Computed values

1. LiAlCr2V2O8 (Imm2): r2SCAN+U unit cell volume 279.4 Å³, number of atoms in the cell 28
2. hexagonal TiMoS₄ (P-6m2, hexagonal): PBE+D3(BJ) conventional cell volume 106.3 Å³, number of formula units Z 1
3. orthorhombic Ag₂Nb(S₂)(P₂S₆) (Pnma, orthorhombic): vdW-DF2 unit cell volume (104 atoms) 2471 Å³
4. orthorhombic Ta₃Mo (Cmmm, orthorhombic): r2SCAN volume of the unit cell 277.8 Å³, number of atoms in the cell 16